compound, symmetry, case, functional, remark, result
AlBiPd₂Zr₂, I4̄2d, -, r2SCAN meta-GGA, -, me* (∥ ab) 0.52 m₀; electron mass parallel to the c-axis 1.1 m₀
Cu3AlS4, I-42m, (110) surface, r2SCAN meta-GGA, -, specific surface energy 0.60 J/m2
MoNbS₈TaZr, Cm, (1+1) SL, rev-vdW-DF2, -, average DOS within approximately ±0.4 eV of the Fermi level 0.544 states/eV per atom
Rb2AgVS4, Fddd, -, r²SCAN+rVV10, -, calculated minimum direct energy gap 1.68 eV
Cd₂PbSe₄Zn, Pm, -, DFT (PBEsol), -, E_form -0.48 eV per atom
P₂Ru₂Sr, I4/mmm, -, r2SCAN meta-GGA, -, Tc (μ* = 0.10) 0.00 K; Tc (μ* = 0.16) 0.00 K
Cu₃PS₄, P4̄3m, -, BLYP, -, K0 61 GPa
Al₃CuHf₃Rh₂, P6̄2m, -, r2SCAN meta-GGA, -, stiffness coefficient c11 258 GPa; stiffness coefficient c12 98.9 GPa; stiffness coefficient c13 132 GPa; stiffness coefficient c33 199 GPa; stiffness coefficient c44 107 GPa
AsCaPt₅, R3̄, -, r2SCAN meta-GGA, -, CIE L* 81; CIELAB a* 0.00; yellowness (b*) 3; CIELAB chroma 3
CsF₄PbTl, I4mm, -, r²SCAN shifted to the HSE06 gap + spin-orbit coupling, -, n∞ 1.75; optical permittivity ε_opt 3.07; real refractive index (589 nm) 1.80; optical anisotropy Δn in the long-wavelength limit 0.022; birefringence at 589 nm 0.019; νd 20
AlFe₄GaTi₂, P4/mmm, (1+1) SL, r²SCAN-L, -, magnetization M 0.14 μB/atom
F₃KOsSn₃, Pm3̄m, -, r²SCAN+rVV10, -, mean atomic volume 17.8 Å3/atom
schafarzikite (FeO₄Sb₂), -, -, r²SCAN+U, -, magnetization M 0.00 μB/atom
Hf₂MgO₅, Cmcm, -, r2SCAN meta-GGA, -, stiffness coefficient c44 63.8 GPa; stiffness coefficient c55 81.3 GPa; stiffness coefficient c66 38.7 GPa
(1 2 1)-oriented alpha-Br₂Sr surface, -, -, r2SCAN meta-GGA, -, specific surface energy 0.26 J/m2
As₂In₂ORb₂, C2/m, -, r²SCAN + spin-orbit coupling, -, r²SCAN energy gap with spin-orbit interaction 1.24 eV
CsLaTe₂, R3̄m, -, r²SCAN + spin-orbit coupling, -, ΔSO 0.79 eV; magnitude of the valence-band spin splitting 0.00 meV; spin-splitting coefficient αVB 0.00 eV Å; conduction-band spin splitting 0.00 meV; spin-splitting strength α in the conduction band 0.00 eV Å
SrVO2(SeO3)F, Pbca, "Ni on V's site, in the growth that favours it most", r²SCAN with HSE06 band edges, further charges may be stable, formation energy with the Fermi level at midgap 3.16 eV
AlCa₃In₂, Cmmm, -, r2SCAN meta-GGA, -, stiffness coefficient c44 43.5 GPa; stiffness coefficient c55 43.7 GPa; stiffness coefficient c66 8.9 GPa
Br₁₂IrSc₇, R3̄, -, r²SCAN+rVV10, -, distance to the convex hull 0.0 meV atom⁻¹; cohesive energy 4.48 eV per atom; density ρ 4.54 g cm⁻³; formation energy per atom including spin-orbit coupling -1.733 eV per atom
K₂O₁₂Pu₃Zn, P1̄, -, r²SCAN+U, -, minimum Pu–O interatomic distance 1.82 Å; minimum Zn–O interatomic distance 2.02 Å; minimum K–O interatomic distance 2.85 Å
NdO₃Ti, Pnma, for T = 300 K, r²SCAN+U, -, lattice thermal conductivity (κl) along [100] 5.4 W/(m K); lattice contribution to the b-axis thermal conductivity 5.8 W/(m K); c-axis lattice thermal conductivity 6.3 W/(m K)
GaPaTc₂, P4/mmm, -, r2SCAN meta-GGA, -, volume-normalized absorption cross section of a small nanosphere in water (400–700 nm) 9.5 μm²/μm³; volume-normalized absorption cross section of a small nanosphere in water (700–1350 nm) 5.4 μm²/μm³
CaPb₂Se₄Sn, P2/m, -, r²SCAN+rVV10, -, electron DOS mass mde 0.19 m₀; effective density of states for electrons at T = 300 K 2.1e+18 cm^-3; ΔE to next CB 0.23 eV; mh* 0.096 m₀; density of states effective mass of holes 0.090 m₀; effective density of states in the valence band at 300 K 6.8e+17 cm^-3
Cs₃ErNd₂Se₆, C2/m, -, HSE06 hybrid DFT, 4f levels left out, calculated minimum direct energy gap 2.96 eV
Ho2Te4O11, C2/c, -, r2SCAN meta-GGA, -, phonon cut-off frequency ν_max 817 cm^-1; maximum ωLO(Γ) 817 cm^-1; mean vibrational frequency 329 cm^-1; Debye temperature from the mean phonon frequency 632 K; largest phonon band gap 71 cm^-1; vibrational zero-point energy 61.3 meV atom⁻¹
O₃PbZr, P4mm, -, r2SCAN meta-GGA, -, EFG Vzz (Pb) -3.05 ×10²¹ V/m²; electric field gradient asymmetry η at the lead nucleus 0.00; EFG Vzz (Zr) -0.25 ×10²¹ V/m²; electric field gradient asymmetry η at the zirconium nucleus 0.00; Zr quadrupolar coupling magnitude 1.07 MHz; frequency of the uppermost Zr NQR line 0.321 MHz
FeRu3Si4, R-3m, "(10-14) surface, no spin", r2SCAN meta-GGA, -, specific surface energy 1.98 J/m2
NbPd4Pt4, I4/mmm, -, r2SCAN meta-GGA, -, mean Bader atomic volume of niobium 11.5 Å³; mean Bader atomic volume of palladium 14.7 Å³; mean Bader atomic volume of platinum 16.7 Å³
La2ScGaO6, P21/c, -, r2SCAN meta-GGA, -, "frequency ω of the strongest infrared-active mode 270 cm^-1; infrared intensity IIR of the strongest IR-active phonon 1172 km/mol; IR intensity summed over all modes 9993 km/mol; ωLO,max 655 cm^-1"
Br₂Zn, I4₁/acd, "neutral bromine vacancy, 16d site (0, 0.25, 0.0), Br-rich conditions", r²SCAN+rVV10, -, E_f (unrelaxed) 3.67 eV; total moment difference (final − initial) 1 Bohr magnetons
MnP₄Ru, P2/m, fixed MnRuAs₄ cell, MACE-MPA-0 (machine-learned potential), without LO-TO splitting, highest optical phonon frequency at Γ 325 cm^-1